DFT results

crystal, space group, case, method, remark, result
Cr4NiLiSe8, F-43m, -, r²SCAN, -, on-site magnetic moment m_Ni -1.30 Bohr magnetons; on-site magnetic moment m_Cr 2.83 Bohr magnetons
BaSbAsO6, P312, -, r²SCAN, -, energy above hull (E_hull) 17 meV per atom; cohesive energy per atom 4.70 eV/atom; density ρ 5.40 g/cm3; formation enthalpy with spin-orbit coupling -1.973 eV/atom
W2TlCs3S8, Pc, -, HSE06+D3, -, formation energy -0.94 eV/atom
BiIrTi6, Pm-3, +0.5% (001) biaxial strain, r²SCAN, -, softest optical mode frequency at q = 0 (negative if unstable) 94.69 cm-1
AlGaRh4Sc2, P4/mmm, -, r²SCAN, -, formation energy -1.10 eV/atom
Ba2ZnSbN, P21/m, holes, r2SCAN + SOC, "The undoped crystal's own electrons and holes change the coefficient by 10 μV/K or more up to 10¹⁸ per cm³ at 600 K and up to 10¹⁹ at 900 K, and the second set's often at heavier doping and lower temperature too. Those values hang on the gap, and on giving electrons and holes the same relaxation time. r2SCAN usually makes a gap too narrow. HSE06 gives these bands a gap of 0.96 eV", thermoelectric power (TEP) at 300 K with doping of 1e+18 per cubic centimetre 466 uV/K; thermoelectric power (TEP) at 300 K with doping of 1e+19 per cubic centimetre 273 uV/K; thermoelectric power (TEP) at 300 K with doping of 1e+20 per cubic centimetre 105 uV/K; thermoelectric power (TEP) at 300 K with doping of 1e+21 per cubic centimetre 11 uV/K
AlGa4As3Sb2, R3m, +2.4% biaxial (10-10) strain at constant perpendicular cell length, PBEsol, -, calculated E_gap 0.00 eV
LiSn, Fd-3m, -, G0W0 from r2SCAN, -, "G0W0 electron lifetime at 2 eV 5.2 fs; hot-electron inelastic mean free path at 2 eV calculated with G0W0 4.0 nm; hot-electron inelastic mean free path at 5 eV calculated with G0W0 1.8 nm; hot-hole lifetime at 2 eV (G0W0) 7.2 fs; hole λ_inel (2 eV, G₀W₀) 5.5 nm"